Computed values

## InGaN2 (Pmc21), electrons
r2SCAN with spin–orbit coupling results
highest power factor over relaxation time (300 K): 1.2 ×10¹⁰ W/(m K² s)
highest power factor over relaxation time (600 K): 3.4 ×10¹⁰ W/(m K² s)
highest power factor over relaxation time (900 K): 6.2 ×10¹⁰ W/(m K² s)

## NbV5 (P-3m1), uniaxial strain ε = -1% along [0001]
HLE17 results
density of states within about 0.2 eV of the Fermi level: 1.893 states/eV per atom

## BaSrSiS4 (P2_1/m)
r2SCAN+rVV10 results
mean Bader basin volume (Ba): 26.9 Å³
mean Bader basin volume (Sr): 18.6 Å³
mean Bader basin volume (Si): 5.4 Å³
mean Bader basin volume (S): 31.8 Å³

## CsPo2O6 (Fd-3m)
DFT (r2SCAN) results
mean Bader charge (Cs): 0.92 e
mean Bader charge (Po): 2.91 e
mean Bader charge (O): -1.12 e

## TlPaOBr4 (C2/m)
hybrid DFT (HSE06) results
calculated band gap: 3.31 eV

## bilayer with SnSb2Te4 on top of In2Se3-oct
HSE06 with r2SCAN's spin-orbit shift results
remark: unreliable, as it has next to no gap
calculated lower sheet's gap: 1.504 eV
calculated upper sheet's gap: 0.585 eV

## platinum (100) [Fm-3m] deposited on hafnium monosilicide (110) [Pnma], fit 2
r2SCAN+rVV10 results
work of separation: 5.01 J/m²
shortest distance across: 2.24 Å
contact potential: 2.01 eV

## PrPt4B (P6/mmm)
DFT (r2SCAN) results
field gradient's asymmetry (B): 0.00

## CdAlSbS (R3m)
hybrid DFT (HSE06) results
electronic permittivity: 7.30
refractive index: 2.70
birefringence: 0.058
reflectance below the gap: 0.211
electronic polarisability: 17.5 Å³ per formula unit

## La3CoAlS7 (P6_3)
r2SCAN shifted to the HSE06 gap results
refractive index at long wavelengths: 2.36
electronic permittivity: 5.57
refractive index at 589 nm: 2.46
birefringence at long wavelengths: 0.003
birefringence at 589 nm: 0.008
onset of direct absorption at 1 per μm: 2.63 eV

## La3As2Sb (P-3m1)
DFT (r2SCAN) results
lowest optical phonon at the zone centre (negative if imaginary): 74.69 cm⁻¹

## K2AcNpTe4 (P2/m)
r2SCAN+rVV10 results
cohesive energy: 4.17 eV/atom
density: 5.63 g/cm³
formation energy with spin-orbit coupling: -1.556 eV/atom